| crystal | space group | method | remark | total magnetization per formula unit [μB] |
|---|---|---|---|---|
| cryolite-type Na3GdCl6 | - | DFT-PBE | - | 7.0 |
| ErFeGa5 | P4/mmm | HSE03 | another spin order may be lower | 4.84 |